Computed values

According to HSEsol, BaPbHfO4 in Pnma has a net magnetic moment μ of 0.00 μB/atom.
At the r2SCAN level, monoclinic CoSb2 shows a net magnetic moment μ of 0.00 μB/atom.